r2SCAN+rVV10 gives TaN(10$\bar{1}$0) [P$\bar{6}$2m] on ZnTiO$_3$(0001) [R$\bar{3}$] (remark: this method failed a lab check: work of separation) a work of separation of 2.69 J/m². r2SCAN+rVV10 gives GaSb(110) [F$\bar{4}$3m] on Sr$_3$SiO(100) [Pnma] a work of separation of 1.38 J/m², a shortest distance across of 2.32 Å and an interface dipole of 2.24 eV.